InGeS3 in P-31m
functional: HSE06+D3
volume of the conventional unit cell: 214.5 Å³
number of atoms in the cell: 10